{"compound": "Au7PdCu", "space_group": "P312", "method": "PBEsol+DMFT", "electronic heat capacity coefficient [mJ/(mol K²)]": 6.543}